First-principles data

Cs5BiMo4O16 [C2/c, #15], Mo-on-Bi antisite | HSE06 | ε(3+/2+) − E_v 0.93 eV | E_c − ε(3+/2+) 3.94 eV | ε(2+/1+) − E_v 1.80 eV | E_c − ε(2+/1+) 3.07 eV | ε(1+/0) − E_v 2.73 eV | E_c − ε(1+/0) 2.14 eV
CaSi(BO3)2 [R-3, #148], Be-for-B substitution | HSE06 | ε(2+/1+) − E_v 0.34 eV | E_c − ε(2+/1+) 7.51 eV | ε(1+/0) − E_v 1.40 eV | E_c − ε(1+/0) 6.46 eV | ε(0/1-) − E_v 1.40 eV | E_c − ε(0/1-) 6.45 eV
melt-quenched amorphous In0.4O0.6, Pd-for-In substitution, avg. over sites | r²SCAN (remark: the same calculation in HSE06 failed its lab check; a learned potential made the glass; only 3 of 6 sites gave a value) | ε(1-/2-) − E_v 2.34 eV
AgIn5Se8 [P-42m], Ag vacancy | r²SCAN+rVV10 with HSE06 band edges (remark: further charges may be stable) | ε(0/1-) − E_v 0.51 eV | E_c − ε(0/1-) 0.67 eV
Mg4P6N12S [I-43m, #217], S interstitial | DD-RSH-CAM | ε(3+/2+) − E_v 0.49 eV | E_c − ε(3+/2+) 7.07 eV | ε(2+/1+) − E_v 0.49 eV | E_c − ε(2+/1+) 7.07 eV | ε(1+/0) − E_v 1.78 eV | E_c − ε(1+/0) 5.78 eV
t-LaVO4, vacancy on the O sublattice | r²SCAN with HSE06 band edges (remark: further charges may be stable) | ε(1+/0) − E_v 3.55 eV | E_c − ε(1+/0) 1.03 eV
Sr2YAlTe5 [Cmc21], Li on Sr's site, site 4a at 0 0.12 0.36 | HSE06 | ε(1+/1-) − E_v 0.21 eV | E_c − ε(1+/1-) 1.55 eV
α-quartz SiO2, Li interstitial | HSE06 (remark: the host may rearrange around Li_i(-1)) | ε(1+/1-) − E_v 6.76 eV | E_c − ε(1+/1-) 1.02 eV
Ca9CdO10 [C2/m], Li on Ca's site, site 2a at 0 0 0 | HSE06 (remark: further charges may be stable) | ε(1+/0) − E_v 0.22 eV | E_c − ε(1+/0) 4.87 eV | ε(0/1-) − E_v 0.66 eV | E_c − ε(0/1-) 4.43 eV
TlTaS3 [Pnma], P on S's site, site 4c at 0.31 0.25 0.5 | r²SCAN with HSE06 band edges | ε(3+/2+) − E_v 0.71 eV | E_c − ε(3+/2+) 0.38 eV
Na3AgO2 [Ibam, #72], N-for-O substitution | r²SCAN with HSE06 band edges | ε(0/1-) − E_v 1.61 eV | E_c − ε(0/1-) 0.67 eV
InAsSe3 [Cmc2_1, #36], vacancy on the In sublattice | HSE06 (remark: further charges may be stable) | ε(3+/1+) − E_v 0.08 eV | E_c − ε(3+/1+) 1.14 eV | ε(1+/3-) − E_v 0.56 eV | E_c − ε(1+/3-) 0.66 eV
La3ONS2 [C2/m, #12], vacancy on the N sublattice | DD-RSH-CAM (remark: further charges may be stable) | ε(3+/2+) − E_v 1.65 eV | E_c − ε(3+/2+) 1.77 eV | ε(2+/1+) − E_v 2.62 eV | E_c − ε(2+/1+) 0.80 eV
Hg3CdS4 [Pmn2_1, #31], Li-for-Cd substitution | r²SCAN+rVV10 with HSE06 band edges | ε(1+/1-) − E_v 0.21 eV | E_c − ε(1+/1-) 0.68 eV
Hg2ZnTe3 [Cc, #9], Li-for-Zn substitution | DD-RSH-CAM | ε(0/1-) − E_v 0.01 eV | E_c − ε(0/1-) 0.87 eV
BaSe2 [C2/c], interstitial H | HSE06 | ε(1+/1-) − E_v 0.88 eV | E_c − ε(1+/1-) 0.76 eV
zinc-blende GaAs, As-Te pair (As_Ga–Te_As) | HSE06 | ε(1+/0) − E_v 1.34 eV | E_c − ε(1+/0) 0.01 eV
bismuthinite (Bi2S3), Sn-for-Bi substitution, 4c position, (x, y, z) = (0.01, 0.25, 0.17) | HSE06 (remark: further charges may be stable) | ε(1+/1-) − E_v 0.96 eV | E_c − ε(1+/1-) 1.03 eV
BaMgO2 [P4/nmm, #129], vacancy on the O sublattice, 2a (0.75, 0.25, 0) | HSE06 (remark: further charges may be stable) | ε(2+/1+) − E_v 2.91 eV | E_c − ε(2+/1+) 1.27 eV | ε(1+/0) − E_v 3.52 eV | E_c − ε(1+/0) 0.66 eV
monoclinic HfO2, Ba-Sr pair (Ba_Hf–Sr_Hf) | r²SCAN (remark: the host may rearrange around Ba_Hf–Sr_Hf(0)) | ε(0/2-) − E_v 0.85 eV
Pr2(HPO3)3·H2O [P2_1/c, #14], vacancy on the H sublattice, on the 4e position, fractional coordinates 0.14, 0.75, 0.33 | r²SCAN with HSE06 band edges (remark: 4f levels left out) | ε(1+/0) − E_v 2.69 eV | E_c − ε(1+/0) 4.74 eV | ε(0/1-) − E_v 3.95 eV | E_c − ε(0/1-) 3.48 eV
Ag2HfF6 [P-62m], Sc on Hf's site | r²SCAN with HSE06 band edges (remark: further charges may be stable) | ε(0/1-) − E_v 1.88 eV | E_c − ε(0/1-) 2.69 eV
Hg3Se2Cl2 [I2_13, #199], Se-on-Hg antisite | HSE06 | ε(2+/1+) − E_v 1.11 eV | E_c − ε(2+/1+) 1.78 eV | ε(1+/0) − E_v 1.20 eV | E_c − ε(1+/0) 1.68 eV | ε(0/2-) − E_v 2.13 eV | E_c − ε(0/2-) 0.75 eV
α-Al2O3 [R-3c, #167], P-for-Al substitution | DD-RSH-CAM (remark: further charges may be stable) | ε(3-/4-) − E_v 8.46 eV | E_c − ε(3-/4-) 1.60 eV